Simulation summary

Pt4Co5, slab cut parallel to the (110) plane, roughly 11 Å in thickness, a {100} face of the cubic parent, outermost cobalt substituted with iron by PBEsol+DMFT → largest lasting moment of a d shell in the paramagnet 2.776 μB, largest instantaneous moment of a d shell 2.946 μB